compound & space group & system & theory & calculated VBM–CBM gap [eV] \\
\hline
orthorhombic BiAg2Cs4Sb & Amm2 & - & hybrid DFT (HSE06) & 1.68 \\
orthorhombic Ir4Ti3HfY2 & C222 & uniaxial strain ∥ [100]: +1.6% & OFR2 & 0.00 \\
orthorhombic TaSc3O7 & C2221 & - & hybrid DFT (HSE06) & 5.09 \\
cubic In5La3O12 & Ia-3d & - & hybrid DFT (HSE06) & 3.71 \\
orthorhombic PbBF4Cl & Pmn21 & - & DD-r2SCANH with spin-orbit coupling & 6.45 \\
Pb0.057Zn0.943Te & F-43m & configurationally random alloy & hybrid DFT (HSE06) & 1.86 \\
monoclinic Rb2TeO2F4 & C2/m & - & DFT (PBEsol) & 3.04 \\
orthorhombic Al3P2As & Pmm2 & - & DFT (PBEsol) & 1.15 \\
MgNi3S4 & P-43m & +4.5% shear strain between [001] and [110] & DFT (PBEsol) & 0.00 \\
half-Heusler PtTiGe & - & - & evGW0 & 1.23 \\
hexagonal VTi5 & P-62m & - & HSEsol+SOC & 0.00 \\
CdS0.514Te0.486 & F-43m & configurationally random alloy & hybrid DFT (HSE06) & 1.56 \\